crystal & space group & functional & remark & result \\
\hline
Cs4HgBr3 & No. 123 & r²SCAN+rVV10 & - & volume of the unit cell (Z = 1) 321.4 Å³ \\
CsN2 & No. 139 & PBEsol+D3(BJ) & - & volume of the unit cell 142.8 Å³; number of formula units Z 2 \\
L12 Co3Pt & - & hybrid DFT (HSE06) & - & volume of the unit cell 50.90 Å³; number of atoms in the cell 4 \\
SiBr4 & P21/c & PET-MAD-S 1.6+D3(BJ) (machine-learned potential) & - & volume of the unit cell (Z = 4) 664.4 Å³ \\
Ba3MnN3 & No. 176 & DFT (r2SCAN) & - & volume of the unit cell 318.5 Å³; number of atoms in the cell 14 \\
RhPt & P4/nmm & DFT-PBEsol & - & volume of the unit cell 57.09 Å³; number of atoms in the cell 4 \\
MgZnO2 & No. 187 & PET-OMAD-S (machine-learned potential) & - & volume of the unit cell 44.74 Å³; number of atoms in the cell 4; volume per atom 11.19 Å³ \\
YFe2GeSi & I4mm & mBEEF & doubtful: it relaxed to a cell whose proportions differ from the given one's by over 8% & volume of the unit cell (Z = 2) 159.2 Å³ \\
SrGaSiH & No. 156 & r²SCAN+rVV10 & - & volume of the unit cell 73.92 Å³; number of atoms in the cell 4 \\
Cu6B2C3O3 & No. 25 & DFT-PBE & - & volume of the unit cell 149.6 Å³; number of atoms in the cell 14 \\
YInN2 & No. 129 & SevenNet-0 (machine-learned potential) & - & volume of the unit cell (Z = 2) 111.5 Å³; volume per atom 13.94 Å³ \\
TaMn3Pd12 & No. 123 & SevenNet-0 (machine-learned potential) & - & volume of the unit cell (16 atoms) 246.8 Å³; volume per atom 15.43 Å³ \\
GeZrO3 & No. 99 & DFT-PBE & - & volume of the unit cell 72.35 Å³; number of atoms in the cell 5; volume per atom 14.47 Å³ \\
CmAsS & No. 11 & DFT (r2SCAN) & - & volume of the unit cell (6 atoms) 131.1 Å³; volume per atom 21.85 Å³ \\
Tl3CaPu2Te6 & No. 12 & r²SCAN+rVV10 & - & volume of the unit cell (24 atoms) 838.3 Å³ \\
Ti3Ru4Al & Pmmm & DFT (r2SCAN) & - & volume of the unit cell 112.9 Å³; number of atoms in the cell 8 \\